First-principles data

Ti2NbHg (P4/mmm) by r2SCAN meta-GGA -> cell volume V 72.36 Å³, number of atoms in the cell 4
HfSn2GeO8 (P2/m) by HSE06 hybrid DFT -> cell volume V (12 atoms) 137.1 Å³, volume per atom 11.42 Å³
Co2Si (Pnma) by HSEsol -> cell volume V 126.1 Å³, number of formula units Z 4
La2S2Te (I4/mmm) by PET-OMat-S (machine-learned potential) -> cell volume V 307.4 Å³, number of atoms in the cell 10
CaFe4O7 (C2/c) by PBE+U -> cell volume V 708.5 Å³, number of formula units Z 4
Ag3I2ClBr6 (C2/m) by PET-OMAD-S (machine-learned potential) -> cell volume V 698.5 Å³, number of formula units Z 2, volume per atom 29.11 Å³
wolframite-type MgMoO4 (P2/c) by SevenNet-0 (machine-learned potential) -> cell volume V 136.5 Å³, number of formula units Z 2
cerussite (PbCO₃) (Pnma) by r2SCAN meta-GGA -> cell volume V 269.6 Å³, number of formula units Z 4
Cd1 Hg1 Mg2 Se1 Te3 (Pm) by r2SCAN meta-GGA -> cell volume V 262.1 Å³, number of formula units Z 1, volume per atom 32.76 Å³
Ga2 Hf3 W3 (R32) by GGA-PBE -> cell volume V (hexagonal axes) 428.4 Å³, number of formula units Z 3, volume per atom 17.85 Å³
Ag1 Cu1 La2 (P4/mmm) by r2SCAN meta-GGA -> cell volume V 103.6 Å³, number of atoms in the cell 4, volume per atom 25.89 Å³
nickeline (NiAs) (P6₃/mmc) by GGA-PBEsol -> cell volume V (Z = 2) 55.59 Å³
Ge3 Nb2 Ti2 (R-3m) by MACE-MPA-0 (machine-learned potential) (remark: doubtful: it relaxed to a cell whose proportions differ from the given one's by over 8%) -> cell volume V (hexagonal axes, 21 atoms) 374.6 Å³
Bi1 Cu3 Se4 (I-42m) by PET-OMat-S (machine-learned potential) -> cell volume V 382.6 Å³, number of atoms in the cell 16
ordered Hf₀.₅Zr₀.₅O₂ (Pban) by GGA-PBEsol -> cell volume V 131.3 Å³, number of atoms in the cell 12
C₄H₆N₄O₃Se₂ (P-1) by r2SCAN+D3(BJ) -> cell volume V 421.2 Å³, number of formula units Z 2
Ag2 Ti1 Zn1 (Fm-3m) by PET-OMAD-S (machine-learned potential) -> cell volume V (Z = 4) 251.0 Å³
Ag4 Al3 (R3) by HSE06 hybrid DFT -> cell volume V (hexagonal axes, Z = 3) 350.8 Å³, volume per atom 16.71 Å³
Ga1 Ge3 Sr4 (Pmm2) by r2SCAN meta-GGA -> cell volume V 234.8 Å³, number of atoms in the cell 8
marcasite-type RuP2 (Pnnm) by CHGNet 0.3.0 (machine-learned potential) -> cell volume V 90.10 Å³, number of formula units Z 2
Ta2W3Mo2 (R-3m) by HISS -> cell volume V (hexagonal axes) 338.4 Å³, number of atoms in the cell 21
Cd3HgSSeTe2 (Cm) by PET-OMAD-S (machine-learned potential) -> cell volume V (16 atoms) 484.4 Å³
Cd1 Cs1 Na1 Te2 (I-4m2) by r2SCAN meta-GGA -> cell volume V (10 atoms) 368.3 Å³
Pb3CdTe4 (R-3m) by GGA-PBEsol -> cell volume V (hexagonal axes, 24 atoms) 760.8 Å³
Ba1 Hg1 (Pm-3m) by optB86b-vdW -> cell volume V 69.49 Å³, number of atoms in the cell 2
P1 Sn1 (R3m) by rVV10 -> cell volume V (hexagonal axes) 331.1 Å³, number of formula units Z 6, volume per atom 27.59 Å³
Fe1 In1 Ir2 O7 (Imma) by PET-OMat-S (machine-learned potential) (remark: not the ground state) -> cell volume V 510.6 Å³, number of atoms in the cell 44
Cu2 S1 Se3 Si1 Zn1 (P1) by GGA-PBEsol -> cell volume V (Z = 1) 160.0 Å³
Mg7 Pb1 S4 Se2 Te2 (I4mm) by PET-OMat-S (machine-learned potential) -> cell volume V (32 atoms) 711.4 Å³
ordered Mg₀.₅Cd₀.₅SiP₂ (I-4) by r2SCAN meta-GGA -> cell volume V 336.7 Å³, number of atoms in the cell 16
Mn1 Sb1 Ti1 (P4/nmm) by HISS+SOC -> cell volume V (Z = 2) 100.3 Å³
C10H12CoN2O6S (C2/c) by r2SCAN+rVV10 -> cell volume V 1222 Å³, number of formula units Z 4